HfAuAl in P-62m, hexagonal | PBEsol | cell volume 161.8 Å³ | number of formula units Z 3 | volume per atom 17.98 Å³
Sc6TeSe in Amm2, orthorhombic | r2SCAN | conventional cell volume (16 atoms) 359.9 Å³ | volume per atom 22.49 Å³
RuAl2Si in R-3m | r2SCAN | unit cell volume (hexagonal axes, Z = 18) 1191 Å³
MgSnP2 in P-4m2, tetragonal | r²SCAN+rVV10 | volume of the unit cell 98.56 Å³ | number of formula units Z 1 | volume per atom 24.64 Å³